Simulation summary

Within r2SCAN, ZrNiSi (P2_1/m) is found to have a (ρλ)_max (worst transport axis) of 80.0 ×10⁻¹⁶ Ω m².

a KI(100)/K2PdCl4(001) junction was studied in r2SCAN+rVV10, where its work of separation equals 0.184 J m-2, its shortest interatomic distance across the interface equals 3.23 Å and its interfacial dipole equals 2.47 eV.

Within r2SCAN, ScO2 (C2/m) (at 600 K) is found to have a κ_L of 11 W/(m K), a lattice thermal conductivity κ_pure of isotopically pure material of 11 W/(m K), a lattice thermal conductivity at a grain size of 100 nm of 8.9 W/(m K), a phonon thermal diffusivity D_ph of 3.0 mm²/s, a ρc_v of 3.60 MJ/(m³ K) and an anharmonic phonon line width in % of frequency (heat-capacity-weighted average) of 2.1.

Within r2SCAN, AgTaTeO6 (P-31c) is found to have a mean force-constant self-term for Ag of 37 N/m, a mean force-constant self-term for Ta of 477 N/m, a mean force-constant self-term for Te of 709 N/m and a mean force-constant self-term for O of 231 N/m.

Within r2SCAN+rVV10, a WSi2(001)/cubic TaN(100) junction, coincidence cell 2 is found to have a work of separation of 2.78 J m-2, a shortest interatomic distance across the interface of 2.54 Å and a ΔΦ (film relative to the substrate) of 1.45 eV.

Within r2SCAN+U, SrMn3(AsO4)3 (Imma) is found to have an electron effective mass along a of 0.64 mₑ and an electron m* (∥ c) of 0.89 mₑ.

Within r2SCAN with spin–orbit coupling, ScCo4Cu (F-43m) is found to have an orbital magnetic moment of scandium with spins along the a axis of -0.011 Bohr magnetons and an orbital magnetic moment of cobalt with spins along the a axis of 0.078 Bohr magnetons.

Within a dielectric-dependent hybrid with spin–orbit coupling, the junction between β-Ga0.75Al1.25O3 and β-Ga1.25Al0.75O3 on β-Ga2O3(010) is found to have a conduction band step from the first layer to the second layer of -0.517 eV, a calculated bandgap of the first layer of 6.367 eV and a calculated bandgap of the second layer of 5.781 eV.

P-3m1 La2O2S(0001) on I-42d CuInSe2(101) was studied in r2SCAN+rVV10 with HSE06 band edges, where its valence band step from the substrate to the film equals -1.15 eV and its conduction band step from the substrate to the film equals 2.19 eV.

Within r2SCAN shifted to the HSE06 gap, Na2LiInP2 (Ibam) is found to have a calculated onset–gap separation (E_onset − E_gap) of 0.17 eV, a direct absorption edge (α = 10 μm⁻¹) of 2.63 eV, an absorption coefficient at 589 nm from direct transitions of 2.3 per μm and an ideal solar cell efficiency η (thickness L = 0.5 μm, direct absorption) of 22.0 %.

TmV6Sn6 (P6/mmm) was studied in r2SCAN, where its absorption cross section per particle volume (C_abs/V) for a small sphere immersed in water, 400 to 700 nm equals 14 μm²/μm³ and its absorption cross section per particle volume (C_abs/V) for a small sphere immersed in water, 700 to 1350 nm equals 5.6 μm²/μm³.

Within r2SCAN, Ca3Pt3In (Cmcm) is found to have a mean Ca Bader volume of 14.2 Å^3, a mean Pt Bader volume of 31.5 Å^3 and a mean In Bader volume of 23.6 Å^3.